Calculated properties

| Formula | Space group | Case | Functional | Remark | Result |
|---|---|---|---|---|---|
| MnPd5Sn | P4/mmm | - | r2SCAN | - | heat of formation -0.4 eV/atom |
| GaAs | - | diffusion of interstitial Na, +1 charge state | r2SCAN | - | migration barrier in all three dimensions 1.01 eV |
| non-crystalline aluminum magnesium zirconium oxide (Al<sub>0.66</sub>Mg<sub>0.22</sub>Zr<sub>0.12</sub>O<sub>1.45</sub>) | - | - | r2SCAN+rVV10 | a learned potential made the glass | Cahill minimum lattice thermal conductivity at 300 K 1.3 W/(m K); high-temperature k<sub>min</sub> from the Cahill model 1.7 W/(m K); P-wave velocity V<sub>P</sub> 7.20 km/s; v<sub>T</sub> 3.94 km/s |
| Au3Zn5 | C2/m | - | r2SCAN | - | Fermi-level DOS projected onto Au 5d orbitals (per eV per Au atom) 0.030; Fermi-level DOS projected onto Zn 3d orbitals (per eV per Zn atom) 0.003 |
| Pt(NO3)2 | P21/c | - | r2SCAN+rVV10 shifted to the HSE06 gap | - | refractive index in the long-wavelength limit 1.98; ε<sub>∞</sub> 3.90; refractive index at 589 nm 2.05; double refraction at long wavelengths 0.151; birefringence at 589 nm 0.171; Abbe number V<sub>d</sub> 17 |
| Y2TiPt3Ge4 | P-4m2 | - | r2SCAN | - | heat of formation -0.9 eV/atom |
| LaRh | Cmcm, no. 63 | (110) facet, outermost layer La, subsurface Rh | r2SCAN | - | outward relaxation of surface La atoms relative to the slab center -0.15 angstrom |
| TlAl3P4 | P3m1 | - | HSE06 | - | heat of formation -0.5 eV/atom |